DFT-r2SCAN predicts that Ta4W3 (space group Fmmm) has a volume of the unit cell of 477.2 Å³ and a number of atoms in the cell of 28.